We ran DFT-r2SCAN on orthorhombic Co$_{4}$PdNi [Amm2, No. 38] and found that its unit cell volume (12 atoms) is 137.4 Å³ and its volume per atom is 11.45 Å³.
When orthorhombic CoPdNi$_{3}$ [Imm2, No. 44] is calculated with MACE-MPA-0 (machine-learned potential), the unit cell volume is 119.5 Å³ and the number of atoms in the cell is 10.
We ran DFT-r2SCAN on orthorhombic Pd$_{2}$In [Pnma, No. 62] and found that its conventional cell volume (Z = 4) is 199.2 Å³ and its volume per atom is 16.60 Å³.
When orthorhombic SiC [Pmma, No. 51] is calculated with GFN1-xTB (tight binding) (remark: doubtful: it relaxed to a cell whose proportions differ from the given one's by over 8%), the conventional cell volume (Z = 2) is 46.25 Å³.